Simulation summary

Ca3Si9B36C in R3m by r²SCAN with spin–orbit coupling → relaxation-time-normalized electrical conductivity of the undoped crystal parallel to the a axis at 900 K 9.1e-05 ×10¹⁸ per Ω m s, ratio of c-axis electrical conductivity to relaxation time at 900 K without doping 5e-05 ×10¹⁸ per Ω m s